Within DFT (r2SCAN), GaPtY2 (P4/mmm, tetragonal) is found to have a width of the hyperbolic region of 0.00 eV and an average imaginary part of the interband relative permittivity (800–2500 nm) of 25.
Within DFT (r2SCAN), In2Y2Ge2N (I4/mmm, tetragonal) is found to have a DOS within ~0.2 eV of EF of 0.314 states/eV per atom.
Cd2HgZr (P4/mmm, tetragonal) was studied in isotropic Eliashberg theory in r2SCAN, where its isotropic Migdal–Eliashberg critical temperature equals 0.4 K.
Within DFT (r2SCAN), SnAu3La2 (Pmm2, orthorhombic) is found to have a C44 of 32.6 GPa, a C55 of 23.1 GPa and a C66 of 24.7 GPa.
Within DFT (r2SCAN), PdLiH (P4/mmm, tetragonal) is found to have a Pd quadrupolar coupling constant CQ (absolute value) of 193 MHz, a position of the highest-frequency peak in the palladium NQR spectrum of 57.8 MHz and an electric field gradient (EFG) Vzz at hydrogen nuclei of -0.04 ×10²¹ V/m².
Within DFT (LDA), SnSi2 (I-4m2, tetragonal) (ε_biax = +2% in the (001) plane) is found to have a strain energy Es of 7.146 meV per atom and a mean in-plane stress (negative in compression) of 2.303 GPa.
AlAgSeSO8 (C2/m, monoclinic) (C2/m-ordered, unlike-pair fraction 100%) was studied in MACE-MPA-0+D3(BJ) (machine-learned potential), where its highest Gamma-point phonon wavenumber of the calculated cell equals 1197 1/cm and its energy relative to the Cm ordering equals -2.535 meV per atom.
Zn6Au6Y (Immm, orthorhombic) was studied in DFT (r2SCAN), where its electron occupation of the 4d subshell per yttrium atom equals 2.4, its Y 4d-band center vs. EF (occupied states) equals -3.18 eV, its electron occupation of the 5d subshell per gold atom equals 9.7, its Au 5d-band center vs. EF (occupied states) equals -4.92 eV, its electron occupation of the 3d subshell per zinc atom equals 10 and its Zn 3d-band center vs. EF (occupied states) equals -7.85 eV.